DFT results

crystal; symmetry; system; functional; result
omega-Ti; -; chromium at a substitutional site (11-fold site), substitution level 1/36; r2SCAN; "lattice constant a 4.559 Å; lattice constant c 2.808 Å; mean distance from the doped site to its 11 nearest neighbours 2.817 Å; change in volume per atom -0.955 %"
orthorhombic Hf₄CN₃; Pmmm, #47; -; r2SCAN; "lattice constant a 3.216 Å; lattice constant b 4.530 Å; lattice constant c 6.437 Å; density 13.60 g/cm³; mean distance to the nearest neighbour 2.256 Å"